Computed values

| crystal | space group | system | functional | remark | result |
|---|---|---|---|---|---|
| Nb7Al9 | P4/mmm | - | r²SCAN | - | magnetic moment 0.00 μB per atom |
| wurtzite-derived Mg2PN3 | - | +2.4% biaxial strain in the (100) plane | HSE06+BSE | - | binding energy of the lowest direct exciton 0.596 eV; energy of the lowest bright exciton 5.143 eV; refractive index at 589 nm with excitons 2.133 |
| NH4BH4 | Pma2, no. 28 | - | r²SCAN+rVV10 shifted to the HSE06 gap | - | onset of direct absorption at 1 per μm 7.49 eV; calculated onset above band gap 0.53 eV; onset of direct absorption at 10 per μm 7.88 eV; direct absorption at 589 nm 0.00 per μm; efficiency of an ideal solar cell 0.5 μm thick by direct absorption 0.0 % |
| SrCaMgAs2 | Cmc21 | at 600 K | r²SCAN+rVV10 | - | cubic forces at classical thermal displacements percent of harmonic 24; four phonon percent of heat carrying phonons scattering 14; tunnelling percent of conductivity 13 |
| SrB2O4 (strontium metaborate) | P21/c, no. 14 | - | r²SCAN | - | electrons per atom (filled shells, B 2p) 1.0; band centre from the valence band top (filled shells, B 2p) -5.10 eV; electrons per atom (filled shells, O 2p) 5.0; band centre from the valence band top (filled shells, O 2p) -2.80 eV |
| scheelite-type yttrium orthovanadate | I41/a, no. 88 | - | r²SCAN | - | band gap's slope at 300 K -0.77 meV/K; band gap's zero point shift -617 meV; band gap's shift at 300 K -731 meV; band gap's change from 0 to 300 K -114 meV; mean electronic permittivity 4.60 |
| P63/mmc WSe2(0001) on I4/mmm Bi2O2Se(112) | - | - | r²SCAN+rVV10 | - | work of separation 0.391 J/m²; shortest distance across 3.36 Å; interface dipole -0.0224 eV |
| Mg2Sc2Ag3Zn | P-4m2, no. 115 | - | r²SCAN+SOC | - | density of states within about 0.4 eV of the Fermi level 0.545 states/eV per atom |
| amorphous Hf0.84Lu0.16O0.77N0.77 | - | - | r²SCAN+rVV10 | a learned potential made the glass | electronic dielectric constant 6.02; static dielectric constant 28.6 |
| black phosphorus | - | -2.25% uniaxial strain along [100] | r²SCAN+D4 | - | density of states within about 0.2 eV of the Fermi level 0.015 states/eV per atom; energy relative to the unstrained cell 6.096 meV/atom; uniaxial stress, positive in tension -4.475 GPa |
| Y7PS5 | C2/m | - | r²SCAN | - | states at the Fermi level per eV per atom of its element (Y 4d) 0.68; states at the Fermi level per eV per atom of its element (P 3p) 0.072; states at the Fermi level per eV per atom of its element (S 3p) 0.067 |
| In6P2As3Sb | P-4m2, no. 115 | - | PET-OMAD-S+D3(BJ) (machine-learned potential) | - | lowest optical phonon at the zone centre (negative if imaginary) 32.32 cm⁻¹ |
| Pb3Te2I2 | C2/m, no. 12 | - | r²SCAN+rVV10 | - | field gradient Vzz (Te) -7.73 ×10²¹ V/m²; field gradient's asymmetry (Te) 0.13; field gradient Vzz (I) 12.1 ×10²¹ V/m²; field gradient's asymmetry (I) 0.29; quadrupole coupling size (I) 202 MHz; highest NQR line (I) 59.6 MHz |
| Sc6FeCu5 | Immm | - | r²SCAN | - | mean Bader basin volume (Sc) 11.5 Å³; mean Bader basin volume (Fe) 22.2 Å³; mean Bader basin volume (Cu) 22.0 Å³ |
| CaPt2Ge | Cmcm, no. 63 | - | r²SCAN | - | reflectance (450 nm) 52 %; reflectance (550 nm) 51 %; reflectance (633 nm) 53 %; reflectance (650 nm) 54 % |
| BiIn2WO8 | Cmmm, no. 65 | - | r²SCAN | - | nearest neighbours (W–O) 1.93 Å; nearest neighbours (Bi–O) 2.12 Å; nearest neighbours (In–O) 2.13 Å |